First-principles data

crystal; symmetry; theory; remark; result
monoclinic Pb4C3Ge; #8; optB88-vdW; -; "unit-cell volume 346.0 Å³; number of formula units Z 2"
AgNbSe2; P63mc; r2SCAN meta-GGA; -; "unit-cell volume 166.2 Å³; number of atoms in the cell 8"
cubic LiRhAl2; #225; PET-OMat-S (machine-learned potential); -; "unit-cell volume 219.3 Å³; number of atoms in the cell 16"
tetragonal CoPt2Fe; #123; DFT (PBE); -; unit-cell volume (Z = 1) 55.11 Å³
KInCl4; I-4; HSE06 hybrid DFT; doubtful: it relaxed to a cell whose proportions differ from the given one's by over 8%; "unit-cell volume (Z = 2) 461.2 Å³; volume per atom 38.43 Å³"
RuNiAu2; P4mm; DFT (PBEsol); -; "unit-cell volume 57.78 Å³; number of formula units Z 1"
beta-quartz silica; -; DFT (PBE); -; "unit-cell volume 126.2 Å³; number of atoms in the cell 9"
orthorhombic HfTi5Zn6; #71; r2SCAN meta-GGA; -; "unit-cell volume 376.1 Å³; number of formula units Z 2"